DFT results

When tetragonal SrS₂ (I4/mcm) is calculated with r2SCAN, the unit cell volume (12 atoms) is 288.5 Å³. We ran OFR2 on orthorhombic Mo₃PtB₄ (Pmmm) and found that its unit-cell volume (8 atoms) is 82.79 Å³. We ran r2SCAN on monoclinic ordered Sr₀.₇₅Ca₀.₂₅SbN (Cm) and found that its unit cell volume is 559.0 Å³ and its number of atoms in the cell is 24. When hexagonal La₆InGa (P-6m2) is calculated with PET-MAD-S 1.6 (machine-learned potential), the volume of the conventional unit cell is 248.7 Å³ and the number of formula units Z is 1. We ran PBE on monoclinic ordered In₀.₅Ga₀.₂₅Al₀.₂₅As (Pm) and found that its volume of the unit cell is 211.6 Å³ and its number of atoms in the cell is 8. We ran LDA on berlinite-type GaPO₄ and found that its cell volume (18 atoms) is 221.6 Å³. We ran PBEsol on Na2H2OS (Pm) and found that its conventional cell volume (Z = 1) is 83.15 Å³ and its volume per atom is 13.86 Å³. We ran r2SCAN on monoclinic Ga₂Se₃ and found that its unit cell volume is 504.4 Å³, its number of formula units Z is 4 and its volume per atom is 25.22 Å³. We ran r2SCAN on cubic Cs₂YAgBr₆ (Fm-3m) and found that its cell volume V is 1428 Å³ and its number of atoms in the cell is 40. When CrWN2 (Pmm2) is calculated with MACE-MPA-0 (machine-learned potential), the volume of the conventional unit cell is 36.27 Å³, the number of formula units Z is 1 and the volume per atom is 9.067 Å³. When tetragonal SmPdGa₃ (I-4m2) is calculated with MACE-MPA-0 (machine-learned potential), the conventional cell volume is 189.5 Å³ and the number of atoms in the cell is 10. We ran PET-MAD-S 1.6 (machine-learned potential) on monoclinic Y₂Au₂Hg₃ (C2/m) and found that its conventional cell volume is 319.9 Å³ and its number of formula units Z is 2. When HfTiCN (R3m) is calculated with LDA, the cell volume (hexagonal axes, 12 atoms) is 126.4 Å³. We ran r2SCAN on ilmenite-type MgSnO3 (R-3) and found that its volume of the conventional unit cell (hexagonal axes, 30 atoms) is 337.3 Å³. When rhombohedral Cu₂₇Pb₂Sn₂₄Sb₄ (R-3m) is calculated with r2SCAN, the unit-cell volume (hexagonal axes, 171 atoms) is 3312 Å³. We ran PET-OMat-S (machine-learned potential) on tetragonal Co₂ZrSi₂ (I4/mmm) and found that its unit-cell volume is 135.6 Å³, its number of formula units Z is 2 and its volume per atom is 13.56 Å³.